DFT results

half-Heusler TmNiBi was studied in r2SCAN, where its ratio of bulk modulus to shear modulus equals 1.59, its speed of sound (longitudinal) equals 3.90 km/s, its transverse sound velocity equals 2.28 km/s, its average acoustic velocity equals 2.53 km/s, its Debye temperature T_D equals 271 K and its minimum lattice thermal conductivity equals 0.61 W/(m K).